Computed values

When SrMgAu2In (I-4m2) is calculated with DFT (r2SCAN), the shear modulus is 18.4 GPa, the Young's modulus is 50.5 GPa, the Poisson ratio is 0.37, the density is 8.54 g/cm³, the hydrostatic bulk modulus is 62.5 GPa and the universal anisotropy index is 0.73.